DFT results

Task: estimate the r²SCAN+DMFT at 600 K, paramagnetic result for Ni3Li5N3 (P-62m).
Answer: m*/m_band (DMFT) 1.44, Sommerfeld parameter γ per f.u. in dynamical mean-field theory (DMFT) 10.9 mJ/(mol K²), instantaneous local moment (DFT+DMFT) 1.059 μ_B, long-time local moment from DMFT 0.14 μ_B and computed paramagnetic-phase band gap from dynamical mean-field theory 0.0 eV

Task: estimate the PBEsol+DMFT at 600 K, paramagnetic result for NbZrLi4Te2O12 (P1).
Answer: m*/m_band (DMFT) 1.02, Sommerfeld parameter γ per f.u. in dynamical mean-field theory (DMFT) 6.7 mJ/(mol K²), instantaneous local moment (DFT+DMFT) 1.387 μ_B, long-time local moment from DMFT 0.01 μ_B and computed paramagnetic-phase band gap from dynamical mean-field theory 0.0 eV

Q: What does PBEsol+DMFT at 600 K, paramagnetic give for LiBa3RuNb4O15 (Cm)?
A: The m*/m_band (DMFT) is 2.55, the Sommerfeld parameter γ per f.u. in dynamical mean-field theory (DMFT) is 23.6 mJ/(mol K²), the highest DMFT-calculated instantaneous local moment along the quantization axis is 1.49 μ_B, the largest long-lived local moment along one axis in paramagnetic DMFT is 0.77 μ_B and the computed paramagnetic-phase band gap from dynamical mean-field theory is 0.0 eV.